Calculated properties

Task: estimate the r2SCAN result for the dysprosium magnesium silicide Dy2MgSi2 (P4/mbm, No. 127) (remark: metallic, and in good metals electrons carry most of the heat).
Answer: electronic thermal conductivity LσT at room temperature (Wiedemann–Franz) 20 W/(m·K), bulk/shear modulus ratio 1.27, longitudinal elastic wave velocity (v_l) 5.22 km s⁻¹, transverse sound velocity 3.23 km s⁻¹, average sound speed v_avg 3.56 km s⁻¹, Debye temp. 381 K and minimum lattice thermal conductivity κ_min 0.84 W/(m·K)